Simulation summary

Within r²SCAN, In1 Ni2 Si4 Y4 (C2/m) is found to have a G-modulus of 68.2 GPa, an elastic modulus (E) of 167 GPa, a Poisson's ratio ν of 0.22, a ρ$_{calc}$ of 5.55 g/cc, a bulk modulus of 100 GPa and a universal anisotropy index (5G_V/G$_{R}$ + K$_{V}$/K$_{R}$ − 6) of 0.31.

The N$_\text{O}$ defect in K2NiF4-type dibarium stannate (4c site at fractional coordinates (0, 0.5, 0), growth optimized for forming this defect) was studied in r2SCAN with HSE06 band edges, where its formation energy at the VBM for charge state +1 equals 1.45 eV, its formation energy at the VBM for charge state 0 equals 2.53 eV and its formation energy at the VBM for charge state -1 equals 4.83 eV.

Within r²SCAN, C1 Ga6 Nb10 (P$\bar{3}$1m) is found to have an average interband contribution to Im(ε) in the 800–2500 nm range of 36.

Within r²SCAN, P1 Sr1 Zn1 (Pnma) is found to have an unsigned quadrupole coupling constant (QCC) of Zn of 15.6 MHz, a Zn NQR frequency ν$_{NQR}$ (highest line) of 4.44 MHz, an electric field gradient V$_{zz}$ at P of 5.06 ×10²¹ V/m² and a quadrupole asymmetry parameter for phosphorus of 0.09.

chalcopyrite silver indium disulfide was studied in r²SCAN (remark: signs depend on the cell's orientation), where its ionic Pockels coefficient r41 equals -2.25 pm/V and its ionic Pockels coefficient r63 equals -2.24 pm/V.

Within r²SCAN, Ba1 C1 Cs1 F1 O3 (P$\bar{6}$m2) is found to have a band gap pressure coefficient of 78.9 meV/GPa, a calculated change in band gap per unit volumetric strain of -3.25 eV, a calculated slope of the minimum direct gap vs. ln(V/V$_{0}$) of -3.25 eV and a bulk modulus of 41.2 GPa.

Sc8PtAg2 (C2/m) was studied in r²SCAN, where its number of 3d electrons per scandium atom in filled states equals 1.9, its scandium 3d band centre (filled states only, Fermi level at zero) equals -1.38 eV, its number of 5d electrons per platinum atom in filled states equals 8.9, its platinum 5d band centre (filled states only, Fermi level at zero) equals -4.13 eV, its number of 4d electrons per silver atom in filled states equals 9.6 and its silver 4d band centre (filled states only, Fermi level at zero) equals -5.55 eV.

Within r²SCAN, Fe1 Si2 Zr6 (P$\bar{6}$2m) is found to have a Re(ε) at 633 nm of -0.87 and an ε$_{2}$ at 633 nm of 20.

Mg1 Mo3 S4 (P$\bar{1}$) was studied in AMSET (on r2SCAN's bands), where its electron drift mobility in the PV cell equals 32.8 cm²/(V s) and its μ$_{h}$ in the photovoltaic cell equals 14.4 cm²/(V s).

Co1 Mg2 Sc2 (I4/mmm) (P = 4 GPa) was studied in PBEsol+DMFT, where its largest lasting magnetic moment of any d shell in the paramagnetic regime equals 0.363 μ_B, its largest unscreened (instantaneous) d-shell local moment equals 1.435 μ_B and its effective mass enhancement equals 1.341.

Within r2SCAN+rVV10, Y3InS (Pnma) is found to have a Bader partial charge averaged over Y sites of 1.35 e, a Bader partial charge averaged over In sites of -2.22 e and a Bader partial charge averaged over S sites of -1.84 e.

Ba1 Nb2 O6 Ti2 (P4/mmm) was studied in r2SCAN+U, where its Bader partial charge averaged over Ba sites equals 1.60 e, its Bader partial charge averaged over Ti sites equals 1.95 e, its Bader partial charge averaged over Nb sites equals 1.24 e and its Bader partial charge averaged over O sites equals -1.33 e.

Ca$_{2}$Fe$_{2}$O$_{5}$ (dicalcium ferrite) (Fmmm) was studied in r2SCAN+U, where its maximum local spin magnetic moment μ$_{spin}$ within a sphere equals 3.88 μ_B and its altermagnetic stabilisation energy, min E$_{other}$ − min E$_{AM}$ equals -38 meV per magnetic atom. In the lab, Ca2Fe2O5 (Pnma) shows an ordered moment of 4.5 μB (for Fe, 4.2 K).

Within r²SCAN, Nb1 Ti2 Y1 (P4/mmm) is found to have a CIE L* of 77, a redness (a*) of 1, a colour coordinate b* of 0.00 and a metric chroma C*$_{ab}$ of 1.

C2 La3 N3 Rh2 (I4/mmm) was studied in r²SCAN, where its ΔH$_{f}$ equals -0.91 eV atom⁻¹.

La2 O2 S3 Sn1 (Pnma) was studied in r²SCAN, where its strongest infrared line wavenumber equals 274 cm-1, its intensity of the strongest IR band equals 1419 km/mol, its sum of IR intensities equals 5731 km/mol and its highest LO frequency of the IR-active modes equals 519 cm-1.